Calculated properties

Zr2Si3C3Sn2 (No. 160); LDA; cell volume (hexagonal axes, Z = 3) 477.4 Å³
Cu4SiGe (Imma); PET-OMAD-S (machine-learned potential); unit cell volume 310.7 Å³; number of atoms in the cell 24
MnCo7 (No. 225); PBEsol; volume of the unit cell (32 atoms) 332.0 Å³
lithium azide (No. 12); SCAN; unit-cell volume (Z = 2) 84.56 Å³; volume per atom 10.57 Å³
Hg3AsS4Br (P63mc); RPBE (remark: it relaxed far from the starting structure); unit cell volume (18 atoms) 671.9 Å³; volume per atom 37.33 Å³
TeBiBr (P3m1); r²SCAN+D3(BJ); volume of the unit cell (3 atoms) 105.5 Å³
Sc2GaN3 (No. 194); PBEsol; unit cell volume 149.2 Å³; number of formula units Z 2; volume per atom 12.44 Å³
Co3Pt4Sn4 (No. 156); SevenNet-0 (machine-learned potential); cell volume 184.5 Å³; number of formula units Z 1